Calculated properties

According to r2SCAN+rVV10, amorphous Ge–Sb–Te (13 at.% Ge, 32 at.% Sb and 55 at.% Te) (remark: a learned potential made the glass) has a mass per unit volume of 5.77 g cm⁻³. At the r2SCAN+rVV10 level, monoclinic Pt2CrO7 (platinum chromium oxide) (space group P21/c) shows a theoretical density of 8.71 g cm⁻³, a ΔE vs. competing phases of 57 meV per atom, an E_coh of 4.62 eV atom⁻¹ and a Fermi-level density of states of 0.30 per eV per atom. According to r²SCAN, orthorhombic ZrMnGe (zirconium manganese germanide) (space group Pnma) has a theoretical density of 7.10 g cm⁻³, a ΔE vs. competing phases of 6 meV per atom, an E_coh of 4.97 eV atom⁻¹ and a Fermi-level density of states of 0.26 per eV per atom. At the r2SCAN+U level, SrMnF5 (space group C2/c) shows a theoretical density of 3.50 g cm⁻³ and a ΔE vs. competing phases of -8 meV per atom. At the r2SCAN+rVV10 level, tetragonal CuZn2GaTe4 (copper zinc gallium telluride) (space group I-4) shows a theoretical density of 5.85 g cm⁻³, a ΔE vs. competing phases of 6 meV per atom and an E_coh of 2.99 eV atom⁻¹. At the r²SCAN level, amorphous Co74B17Hf9 (remark: a learned potential made the glass) shows a density (d) of 9.467 g cm⁻³, an average number of nearest neighbors per atom of 12.1, a mean nearest-neighbour bond distance of 2.477 angstrom and an energy of formation of -0.0448 eV atom⁻¹. According to r²SCAN, rhombohedral In2Hf4N3 (indium hafnium nitride) (space group R-3m) has a theoretical density of 11.77 g cm⁻³, an E_coh of 6.07 eV atom⁻¹ and a Fermi-level density of states of 0.511 per eV per atom. At the r²SCAN level, MnCuAl2 (space group P4/mmm) shows a theoretical density of 5.37 g cm⁻³. At the r²SCAN level, cubic Au2TiAl intermetallic (space group Fm-3m) shows a theoretical density of 11.81 g cm⁻³, a ΔE vs. competing phases of 41 meV per atom, an E_coh of 4.24 eV atom⁻¹ and a Fermi-level density of states of 0.45 per eV per atom. According to r2SCAN+rVV10, amorphous ZnGaZrOx (Zn:Ga:Zr = 55:28:17) (remark: a learned potential made the glass) has a density (d) of 5.430 g cm⁻³, a Young's modulus of elasticity of 97.470 GPa, an average cation coordination of 4.597, a mean nearest-neighbour bond distance of 1.986 angstrom and an energy of formation of -2.141 eV atom⁻¹. At the r²SCAN level, Ti2MoCr (space group F-43m) shows a theoretical density of 6.69 g cm⁻³, a ΔE vs. competing phases of 181 meV per atom, an E_coh of 4.51 eV atom⁻¹ and a Fermi-level density of states of 1.34 per eV per atom. According to r²SCAN, monoclinic LuScTaNbO8 (space group P2) has a theoretical density of 7.116 g cm⁻³, an average nearest-neighbor distance of 1.958 angstrom, a length of lattice vector a of 4.925 angstrom, a b-axis lattice constant of 5.708 angstrom, a c of 5.165 angstrom and an angle β between the conventional lattice vectors a and c of 92.36 °. At the r²SCAN level, hexagonal YCuSn intermetallic (space group P63mc) shows a theoretical density of 6.98 g cm⁻³, a ΔE vs. competing phases of 8 meV per atom, an E_coh of 4.43 eV atom⁻¹ and a Fermi-level density of states of 0.12 per eV per atom. According to r²SCAN, Sr3Ta2O8 (space group I41/a) has a theoretical density of 6.64 g cm⁻³, a ΔE vs. competing phases of 66 meV per atom and an E_coh of 6.63 eV atom⁻¹. At the r2SCAN+U level, Sr16CuCr7Sb8O48 (space group I4/m) shows a theoretical density of 6.06 g cm⁻³ and a ΔE vs. competing phases of 8 meV per atom. At the r2SCAN+rVV10 level, amorphous GeNbSiOx (Ge:Nb:Si = 44:32:24) (remark: a learned potential made the glass; the cells have voids) shows a mass per unit volume of 3.45 g cm⁻³. At the r²SCAN level, cubic LiTaRhIn intermetallic (space group F-43m) shows a theoretical density of 10.77 g cm⁻³ and a ΔE vs. competing phases of 51 meV per atom. According to r2SCAN+rVV10, amorphous In18Sb5Te46Se31 (remark: a learned potential made the glass) has a density (d) of 5.646 g cm⁻³, a Young's modulus of elasticity of 25.458 GPa, an average number of nearest neighbors per atom of 3.018, a mean nearest-neighbour bond distance of 2.767 angstrom and an energy of formation of -0.201 eV atom⁻¹. According to r²SCAN, trigonal CaScAsF2 (space group P3m1) has a theoretical density of 3.88 g cm⁻³, a ΔE vs. competing phases of 212 meV per atom and an E_coh of 5.12 eV atom⁻¹. At the r²SCAN level, MoGa (space group Pm-3m) shows a theoretical density of 9.238 g cm⁻³, an average nearest-neighbor distance of 2.684 angstrom, a length of lattice vector a of 3.100 angstrom and a minimum nearest-neighbour distance for Mo of 2.684 angstrom. At the r²SCAN level, tetragonal Mn2RhSn (space group I-4m2) shows a theoretical density of 8.77 g cm⁻³, a ΔE vs. competing phases of -18 meV per atom, an E_coh of 4.14 eV atom⁻¹ and a Fermi-level density of states of 0.41 per eV per atom. According to PBEsol, rock-salt PbSe (space group Fm-3m) (+2.4% biaxial strain in the (110) plane) has a theoretical density of 8.115 g cm⁻³, an average nearest-neighbor distance of 3.062 angstrom, a smallest first-neighbour distance of selenium of 3.062 angstrom, a largest Se–ligand distance in the first coordination shell of 3.125 angstrom and an ε_zz (z normal to the (110) plane) of -1.728 %. Experiment gives unstrained PbSe (clausthalite, Fm-3m) a density of 8.269 g/cm³ (X-ray). At the r2SCAN+rVV10 level, amorphous In–As–Se (12 at.% In, 28 at.% As and 60 at.% Se) (remark: a learned potential made the glass) shows a mass per unit volume of 4.80 g cm⁻³. At the r²SCAN level, ZrSn3S8 (space group R-3m) shows a theoretical density of 4.087 g cm⁻³, an average nearest-neighbor distance of 2.579 angstrom, a length of lattice vector a of 7.386 angstrom, a c of 18.16 angstrom and an avg. NN distance at the Zr site (6 neighbors) of 2.593 angstrom.